Simulation summary

Q: What does the Boltzmann equation for a metal (r²SCAN, scaled by Ziman's formula, with PBEsol's spin-orbit correction) give for AuRe₂Hf₃ (No. 123)?
A: The electrical resistivity due to phonon scattering at 77 K in the Ziman approximation, using r2SCAN with any correction for spin-orbit interaction is 7.32 μΩ·cm.